Simulation summary

[PET-OMat-S (machine-learned potential)] BaSc2Ag3 in P4/mmm: volume of the conventional unit cell = 145.0 Å³, number of formula units Z = 1
[SevenNet-0 (machine-learned potential)] LuTaN2F2 in P-4m2: unit cell volume = 71.05 Å³, number of atoms in the cell = 6